According to r2SCAN, a (011̄2)-oriented F6 In1 Sc1 surface (R3̄) (top layer half a plane of F, then 2 F and ScIn) has a calculated gap at face of 5.29 eV.